DFT results

Task: estimate the r²SCAN result for Li₃CeBi₂ in P3̄m1, no. 164.
Answer: in-plane (ab) electron effective mass 0.49 m0 and electron mass parallel to the c-axis 0.62 m0

Q: What does r²SCAN+rVV10 give for CsRbSnF4 in I4mm?
A: The in-plane (ab) electron effective mass is 0.64 m0 and the electron mass parallel to the c-axis is 0.54 m0.

Task: estimate the r²SCAN+rVV10 result for Sr3AcSb2N in Immm.
Answer: effective electron mass in the b direction 0.11 m0, a-axis electron effective mass 0.67 m0 and electron mass parallel to the c-axis 0.69 m0

Q: What does r²SCAN+U give for Sr$_4$Fe$_2$WMoO$_{12}$ in P$\bar{1}$, triclinic?
A: The electron effective mass at 3° from the a axis is 0.61 m0 and the effective electron mass at 10° to the b* axis is 6.9 m0.

Q: What does r²SCAN give for RbSb$_2$(C$_2$O$_4$)F$_5$ in P2$_1$2$_1$2$_1$, orthorhombic?
A: The effective electron mass in the b direction is 5.5 m0 and the a-axis electron effective mass is 10 m0.

Q: What does r²SCAN+U give for CoTi$_2$O$_5$ in Cmcm, orthorhombic?
A: The a-axis electron effective mass is 1.3 m0 and the electron mass parallel to the c-axis is 4.4 m0.

Q: What does r²SCAN+rVV10 give for CsPbCuS2 in P2/c?
A: The effective electron mass in the b direction is 0.29 m0, the effective mass m$_n$* for electrons 3° away from the c axis is 0.32 m0 and the electron mass in a direction 3° away from the perpendicular to the b–c plane is 1.3 m0.

Q: What does r²SCAN+rVV10 give for C6H22N4O16P4Zn4 in P-1?
A: The electron effective mass m$_e$* at 14° to [111] is 0.55 m0, the electron effective mass at 15° from the a axis is 0.77 m0 and the electron effective mass m$_e$* at 14° to [01$\bar{1}$] is 1.1 m0.

Task: estimate the r²SCAN+rVV10 result for RbTl2InBr4 in P2/m.
Answer: m$_e$* along [101] 0.28 m0, effective electron mass in the b direction 0.28 m0 and m$_e$* along [10$\bar{1}$] 1.0 m0

Q: What does r²SCAN+rVV10 give for C13H16N6O in P-1?
A: The electron effective mass at 2° from the a axis is 2.5 m0, the effective electron mass at 2° to the b* axis is 12 m0 and the effective mass m$_n$* for electrons 14° away from the c axis is 18 m0.

Q: What does r²SCAN give for Sr3Pt2O6 in C2/c?
A: The effective mass m$_n$* for electrons 10° away from the c axis is 2.7 m0 and the electron mass in a direction 10° away from the perpendicular to the b–c plane is 6.7 m0.

Task: estimate the r²SCAN+U+rVV10 result for V$_2$O$_3$F$_3$ in Cm, monoclinic.
Answer: electron effective mass at 19° from the a axis 0.88 m0 and electron effective mass at 19° from the normal to the ab plane 2.1 m0

Q: What does r²SCAN+rVV10 give for C$_{10}$H$_{13}$N$_5$O$_4$ in P2$_1$, monoclinic?
A: The a-axis electron effective mass is 7.4 m0 and the effective electron mass in the b direction is 24 m0.

Task: estimate the r²SCAN result for Gd$_2$PuO$_6$ in Immm, orthorhombic.
Answer: effective electron mass in the b direction 2.1 m0, a-axis electron effective mass 2.3 m0 and electron mass parallel to the c-axis 2.5 m0

Task: estimate the r²SCAN+rVV10 result for K$_2$HgNpS$_4$ in P2/m, monoclinic.
Answer: effective electron mass in the b direction 4.3 m0 and a-axis electron effective mass 7.1 m0

Q: What does r²SCAN give for fluorapatite (Ca$_5$(PO$_4$)$_3$F)?
A: The in-plane (ab) electron effective mass is 0.56 m0 and the electron mass parallel to the c-axis is 0.54 m0.

Task: estimate the r²SCAN+rVV10 result for SrHgTc2O8 in P-3m1.
Answer: in-plane (ab) electron effective mass 1.5 m0 and electron mass parallel to the c-axis 5.4 m0

Task: estimate the r²SCAN result for Tl$_2$CrPu$_3$O$_{12}$ in C2/m, monoclinic.
Answer: electron effective mass at 5° from the a axis 1.9 m0, effective electron mass in the b direction 2.6 m0 and electron effective mass at 5° from the normal to the ab plane 8.4 m0

Q: What does r²SCAN+rVV10 give for CrSeS in P-3m1?
A: The in-plane (ab) electron effective mass is 1.5 m0 and the electron mass parallel to the c-axis is 8.6 m0.

Q: What does r²SCAN+U give for Li$_3$NiIn$_2$O$_6$ in C2/m, monoclinic?
A: The effective electron mass in the b direction is 3.2 m0, the effective mass m$_n$* for electrons 18° away from the c axis is 3.2 m0 and the electron mass in a direction 18° away from the perpendicular to the b–c plane is 6.6 m0.

Q: What does r²SCAN give for NiAlS2 in I212121?
A: The a-axis electron effective mass is 1.7 m0, the effective electron mass in the b direction is 3.0 m0 and the electron mass parallel to the c-axis is 4.9 m0.

Q: What does r²SCAN+rVV10 give for BaLaAuSeS$_2$ in Cmcm, orthorhombic?
A: The a-axis electron effective mass is 0.59 m0, the electron mass parallel to the c-axis is 1.4 m0 and the effective electron mass in the b direction is 2.1 m0.

Q: What does r²SCAN+rVV10 give for K$_2$Sb$_4$S$_7$ in C2/c, monoclinic?
A: The a-axis electron effective mass is 0.35 m0, the effective electron mass in the b direction is 0.80 m0 and the effective electron mass along c* is 17 m0.

Q: What does r²SCAN+rVV10 give for C$_{24}$H$_{30}$CdN$_4$O$_{10}$S$_2$ in C2, monoclinic?
A: The effective electron mass in the b direction is 1.7 m0.